Computed values

According to r2SCAN meta-GGA, the (103) surface of CaNd2Os3Si9 (I4mm) has a specific surface energy of 1.45 J/m². At the HSEsol level, the (11-20) surface of Ag6InAl (R-3) (11.5 Å film) (remark: doubtful: it includes the strain energy of another functional's geometry) shows a specific surface energy of 0.91 J/m². At the r2SCAN meta-GGA level, Zn2PI (110) (I-42d, #122) shows a specific surface energy of 0.42 J/m². According to r2SCAN meta-GGA, the (213) surface of TlSb2O6 (P42/mnm) has a specific surface energy of 0.45 J/m². At the r2SCAN+rVV10 level, In3AsSe3 (12-32) (R3m, #160) (remark: perhaps lowered by a distortion) shows a specific surface energy of 0.33 J/m². At the r2SCAN+rVV10 level, Pb4TeF6 (01-15) (R-3m, #166) shows a specific surface energy of 0.35 J/m². At the r2SCAN meta-GGA level, Ti5Si2C3 (01-12) (R-3m, #166) shows a specific surface energy of 2.01 J/m². According to WC, the (110) face of Mg-Au-Al compound MgAu8Al2 (C2/m, #12) (slab thickness = 7.7 Å) (remark: doubtful: it includes the strain energy of another functional's geometry) has a specific surface energy of 1.53 J/m². At the r2SCAN meta-GGA level, the (401) face of Sr-Al compound Sr2Al (C2/m, #12) shows a specific surface energy of 0.42 J/m². At the r2SCAN meta-GGA level, the (02-21) surface of Sc2SeS (R3m) shows a specific surface energy of 1.14 J/m². According to r2SCAN+rVV10, Cu2AgSbTe4 (105) (I-42m, #121) (remark: perhaps lowered by a distortion) has a specific surface energy of 0.46 J/m². At the r2SCAN meta-GGA level, ScLaSi2O4N2 (010) (C2/c, #15) shows a specific surface energy of 1.33 J/m². According to r2SCAN meta-GGA, the (010) surface of InAlSe2 (P-1) (5.0 Å film) has a specific surface energy of 0.16 J/m². At the MACE-MPA-0 (machine-learned potential) level, the (100) face of La-Pd-Ag compound LaPd5Ag2 (I4/mmm, #139) (slab thickness = 8.3 Å) shows a specific surface energy of 1.10 J/m². According to r2SCAN meta-GGA, the (001) surface of stannite Cu2ZnSiS4 (I-42m) has a specific surface energy of 0.51 J/m². According to r2SCAN+rVV10, the (110) surface of TaMn2Ge (Fm-3m) (8.3 Å film) has a specific surface energy of 1.84 J/m².